DFT results

r²SCAN gives MgSr3Sb2O9 (P-3m1) a first-neighbor distance r(Sb–O) of 1.92 Å, a first-neighbor distance r(Mg–O) of 2.04 Å and a first-neighbor distance r(Sr–O) of 2.77 Å.
HSE predicts that alpha-rhombohedral elemental boron ((0001) plane strained biaxially by +2.4%) has a calculated energy band gap of 2.5 eV. Experiment gives unstrained B (phase not stated) a band gap of 1.56 eV (indirect, extrapolated to 0 K, optical absorption).
r²SCAN+rVV10 gives HgAg2SiTe3Se (Cm) a bulk modulus of 38.1 GPa.
r²SCAN with HSE06 band edges predicts that vanadium substituting for Ge in Ca2GeSiN4 (I-4) has a (+/0) charge transition level above the VBM of 2.84 eV, a (+/0) charge transition level below the CBM of 2.17 eV, a (0/-) charge transition level above the VBM of 3.40 eV, a (0/-) charge transition level below the CBM of 1.61 eV, a (-/2-) charge transition level above the VBM of 4.52 eV and a (-/2-) charge transition level below the CBM of 0.48 eV.